Calculated properties

formula & space group & method & result \\
\hline
SrScAsH₂ & Cmcm & r2SCAN & imaginary part of the dielectric constant due to interband transitions at 0.5 eV 4.8; imaginary part of the dielectric constant due to interband transitions at 0.75 eV 5.0; imaginary part of the dielectric constant due to interband transitions at 1 eV 3.9; imaginary part of the dielectric constant due to interband transitions at 1.25 eV 3.2; imaginary part of the dielectric constant due to interband transitions at 1.5 eV 2.8; imaginary part of the dielectric constant due to interband transitions at 2 eV 4.3 \\
Yb₂Co₁₂P₇ & P6̄ & r2SCAN & imaginary part of the dielectric constant due to interband transitions at 0.5 eV 54; imaginary part of the dielectric constant due to interband transitions at 0.75 eV 38; imaginary part of the dielectric constant due to interband transitions at 1 eV 34; imaginary part of the dielectric constant due to interband transitions at 1.25 eV 30; imaginary part of the dielectric constant due to interband transitions at 1.5 eV 27; imaginary part of the dielectric constant due to interband transitions at 2 eV 22 \\
LaPd₂PtP & P4/nmm & r2SCAN & imaginary part of the dielectric constant due to interband transitions at 3 eV 11; imaginary part of the dielectric constant due to interband transitions at 5 eV 7.2 \\
V₃Cr₂Al & P4/mmm & r2SCAN & imaginary part of the dielectric constant due to interband transitions at 0.5 eV 47; imaginary part of the dielectric constant due to interband transitions at 0.75 eV 33; imaginary part of the dielectric constant due to interband transitions at 1 eV 28; imaginary part of the dielectric constant due to interband transitions at 1.25 eV 28; imaginary part of the dielectric constant due to interband transitions at 1.5 eV 33; imaginary part of the dielectric constant due to interband transitions at 2 eV 25 \\
Co₆Ge₂C & P4/mmm & r2SCAN & imaginary part of the dielectric constant due to interband transitions at 0.5 eV 40; imaginary part of the dielectric constant due to interband transitions at 0.75 eV 32; imaginary part of the dielectric constant due to interband transitions at 1 eV 32; imaginary part of the dielectric constant due to interband transitions at 1.25 eV 30; imaginary part of the dielectric constant due to interband transitions at 1.5 eV 30; imaginary part of the dielectric constant due to interband transitions at 2 eV 23 \\
MgMoRu₂ & P4/mmm & r2SCAN & imaginary part of the dielectric constant due to interband transitions at 3 eV 28; imaginary part of the dielectric constant due to interband transitions at 5 eV 11 \\
Au₄GaSn & Cmc2₁ & r2SCAN & imaginary part of the dielectric constant due to interband transitions at 3 eV 6.9; imaginary part of the dielectric constant due to interband transitions at 5 eV 4.9 \\
LaNi4Sn & Cmmm & r2SCAN & imaginary part of the dielectric constant due to interband transitions at 0.5 eV 88; imaginary part of the dielectric constant due to interband transitions at 0.75 eV 61; imaginary part of the dielectric constant due to interband transitions at 1 eV 41; imaginary part of the dielectric constant due to interband transitions at 1.25 eV 32; imaginary part of the dielectric constant due to interband transitions at 1.5 eV 23; imaginary part of the dielectric constant due to interband transitions at 2 eV 16 \\